trigonal ordered ZnS0.25Se0.75 in P3m1, No. 156, (0001) biaxial strain, ε_∥ = -1.5%, ε_⊥ = 0 by PET-OMAD-S (machine-learned potential) -> energy relative to the unstrained cell 4.827 meV/atom, mean in-plane stress, positive in tension -2.483 GPa
cubic MnPd2Pb in Fm-3m, No. 225, +2.4% isotropic strain within the (001) plane by PET-OMat-S (machine-learned potential) -> energy relative to the unstrained cell 0.869 meV/atom, mean in-plane stress, positive in tension 0.375 GPa
B11 TiAu in P4/nmm, +2.25% shear strain between [110] and [001] by PET-OMat-S (machine-learned potential) -> energy relative to the unstrained cell 2.371 meV/atom, shear stress 1.970 GPa
trigonal In4Al2PSb5 in P3m1, No. 156, +3% isotropic strain within the (0001) plane by r²SCAN+SOC -> energy relative to the unstrained cell 17.64 meV/atom, mean in-plane stress, positive in tension 2.845 GPa
rhombohedral NaScBi2O6 in R3, No. 146, (0001) biaxial strain, ε_∥ = +3%, ε_⊥ = 0 by MACE-MPA-0 (machine-learned potential) -> energy relative to the unstrained cell 19.43 meV/atom, mean in-plane stress, positive in tension 6.604 GPa
tetragonal BaVNiP2 in I-4m2, No. 119, +1.6% isotropic strain within the (110) plane by SevenNet-0 (machine-learned potential) -> energy relative to the unstrained cell 4.205 meV/atom, mean in-plane stress, positive in tension 2.104 GPa
tetragonal MgCu2HfTe4 in I-42m, No. 121, -3% isotropic strain within the (001) plane by PBEsol -> energy relative to the unstrained cell 8.319 meV/atom, mean in-plane stress, positive in tension -1.544 GPa
Cd2STe in P-4m2, +3.6% uniaxial strain along [100] by r2SCAN -> energy relative to the unstrained cell 4.941 meV/atom, uniaxial stress, positive in tension 1.528 GPa
cubic ordered Sc0.75Al0.25N in Pm-3m, No. 221, (001) biaxial strain, ε_∥ = +4.5%, ε_⊥ = 0 by PBEsol -> energy relative to the unstrained cell 60.00 meV/atom, mean in-plane stress, positive in tension 18.14 GPa
CdZn5S4Se2 in P3m1, +6.75% shear strain between [0001] and [11-20] by LDA -> energy relative to the unstrained cell 7.431 meV/atom, shear stress 1.699 GPa
tetragonal ZnSiN2 (zinc silicon nitride) in I-42d, No. 122, +0.5% isotropic strain within the (001) plane by PBEsol -> energy relative to the unstrained cell 0.337 meV/atom, mean in-plane stress, positive in tension 1.362 GPa
tetragonal GaAl2BN4 in I-42m, No. 121, -2% isotropic strain within the (001) plane by vdW-DF2 -> energy relative to the unstrained cell 9.090 meV/atom, mean in-plane stress, positive in tension -7.442 GPa